First-principles data

[r2SCAN] ordered ZnSe0.5S0.5 in #115: 298 K rms displacement ⟨u_c²⟩^(1/2) of zinc atoms = 0.108 Å, u_rms,⊥c(Zn, 298 K) = 0.108 Å, 298 K rms displacement ⟨u_c²⟩^(1/2) of selenium atoms = 0.093 Å, u_rms,⊥c(Se, 298 K) = 0.094 Å, 298 K rms displacement ⟨u_c²⟩^(1/2) of sulfur atoms = 0.094 Å, u_rms,⊥c(S, 298 K) = 0.093 Å
[r2SCAN] ScInF6 in R-3, at 300 K: median MFP of heat-carrying phonons = 9.2 nm, median group velocity v_g of the heat carriers = 2.6 km/s, median relaxation time of heat-carrying phonons = 3.3 ps
[r2SCAN] Sc2Rh4ZnIn in #166: V_zz(Sc) = 0.16 ×10²¹ V/m², asymmetry parameter of the electric field gradient at Sc = 0.00, modulus of the scandium nuclear quadrupole coupling e²Qq/h = 0.828 MHz, maximum scandium nuclear quadrupole resonance (NQR) frequency = 0.177 MHz, V_zz(Zn) = -0.64 ×10²¹ V/m², asymmetry parameter of the electric field gradient at Zn = 0.00
[r2SCAN] Ba2Au4In3Ge in P-4m2: N(E_F) with SOC = 0.55 per eV per atom
[r²SCAN+SOC] Cu2MgSiSe3S in #8, n-type carriers: Seebeck coefficient at 600 K and a carrier concentration of 1e+18 cm⁻³ = -378 μV/K, Seebeck coefficient at 600 K and a carrier concentration of 1e+19 cm⁻³ = -192 μV/K, Seebeck coefficient at 600 K and a carrier concentration of 1e+20 cm⁻³ = -74 μV/K
[r2SCAN] Pd2PtZn4 in Cmmm: heat of formation = -0.51 eV per atom
[r2SCAN] PaPdP2 in #139: mean atoms-in-molecules (AIM) charge on Pa = 1.89 e, mean atoms-in-molecules (AIM) charge on Pd = -0.24 e, mean atoms-in-molecules (AIM) charge on P = -0.82 e
[HSE06] aluminum nitride, substitutional hafnium on the aluminum site adjacent to substitutional boron on the aluminum site: E_bind for p-type limit, E_F = E_v (> 0 is attractive) = -0.18 eV, E_bind for E_F = E_v + E_g/2 (> 0 is attractive) = 0.17 eV, E_bind for n-type limit, E_F = E_c (> 0 is attractive) = 0.81 eV, E_bind for neutral pair from neutral constituents (> 0 is attractive) = 0.42 eV
[HSE06] TlGd(CO3)2 in #15: calculated bandgap = 5.71 eV
[r2SCAN] HfZrTiNi3PdAs4 in Pm: modulus of the zirconium nuclear quadrupole coupling e²Qq/h = 18.0 MHz, maximum zirconium nuclear quadrupole resonance (NQR) frequency = 5.35 MHz, V_zz(Ti) = 3.12 ×10²¹ V/m², asymmetry parameter of the electric field gradient at Ti = 0.90, modulus of the titanium nuclear quadrupole coupling e²Qq/h = 18.6 MHz, maximum titanium nuclear quadrupole resonance (NQR) frequency = 3.65 MHz
[r²SCAN+U] NiCr3(SO4)6 in #146: rms vibrational amplitude of nickel along a single axis at T = 298 K = 0.083 Å, rms vibrational amplitude of chromium along a single axis at T = 298 K = 0.071 Å, rms vibrational amplitude of sulfur along a single axis at T = 298 K = 0.075 Å, rms vibrational amplitude of oxygen along a single axis at T = 298 K = 0.110 Å
[HSE06] HoH3 in P-3c1: equilibrium electron-hole pair density of the undoped crystal at 300 K = 1.6e+17 cm⁻³, equilibrium electron-hole pair density of the undoped crystal at 600 K = 2.6e+18 cm⁻³, equilibrium electron-hole pair density of the undoped crystal at 900 K = 8.3e+18 cm⁻³
[r2SCAN] LaTlO3 in #194 (remark: doubtful): hole eff. mass (directional harmonic avg.) = 3.658 m0
[mBEEF] BeZn2S2Te in P3m1: calculated minimum direct energy gap = 1.190 eV
[HSE06] K2Mg2SeS2 in C2/m: calculated bandgap = 2.73 eV
[r2SCAN] HfCrP in #189: shortest Cr–P bond length = 2.41 Å, shortest Hf–P bond length = 2.66 Å